Computed values

At the MACE-MPA-0+D3(BJ) (machine-learned potential) level, NaLiNb2Br12 (Pc) shows a unit cell volume of 935.1 Å³ and a number of formula units Z of 2.
According to PBE+U, Ni5AgF12 (Cmmm) has a unit cell volume of 434.2 Å³ and a number of formula units Z of 2.
According to r²SCAN, mercury thioindate (HgIn2S4) (P-42m) has a unit cell volume of 182.8 Å³, a number of formula units Z of 1 and a volume per atom of 26.11 Å³.
According to vdW-DF-C09, hexagonal molybdenum monophosphide has a unit cell volume of 28.70 Å³ and a number of formula units Z of 1.
At the GGA-PBEsol level, Sc4FeIr (P4/mmm) shows a unit cell volume of 113.6 Å³ and a number of atoms in the cell of 6.
According to PET-OMat-S (machine-learned potential), Pb2GaVO6 (P4/mmm) has a unit cell volume of 121.9 Å³, a number of atoms in the cell of 10 and a volume per atom of 12.19 Å³.
At the PET-OMat-S (machine-learned potential) level, FePt2 (I41/amd) shows a unit cell volume of 333.9 Å³ and a number of formula units Z of 8.
According to r²SCAN, CaMgPtO4 (Pnma) has a unit cell volume (Z = 4) of 313.9 Å³.
According to HSE, M'-thulium orthotantalate has a unit cell volume (Z = 2) of 143.0 Å³.
At the r²SCAN level, ScVRu2 (P4/mmm) shows a unit cell volume (4 atoms) of 58.60 Å³.
At the r²SCAN level, Y10Hf13N24 (P-3m1) shows a unit cell volume (47 atoms) of 600.2 Å³.
At the HSE12s level, Cu7Ga (Fm-3m) shows a unit cell volume of 397.5 Å³ and a number of atoms in the cell of 32.
At the GGA-PBEsol level, Zr3SiB (Cmcm) shows a unit cell volume of 349.4 Å³ and a number of formula units Z of 4.
At the r²SCAN level, ZrIrAs (Imm2) shows a unit cell volume (12 atoms) of 208.9 Å³.
According to r²SCAN, SrPdSi (P213) has a unit cell volume of 278.1 Å³ and a number of atoms in the cell of 12.
At the GGA-PBEsol level, Sr2O5I (C2) shows a unit cell volume (16 atoms) of 288.3 Å³ and a volume per atom of 18.02 Å³.